With Meep, on r2SCAN with the gap of HSE06, we obtain for zinc-blende ScN (F-43m) an efficiency of a flat lens's zone at 532 nm of 61 %.